First-principles data

Calculations on Ca2UO5 (space group P21/c) with r2SCAN yield a modulus of elasticity in shear of 36 GPa and a tensile modulus of 97 GPa.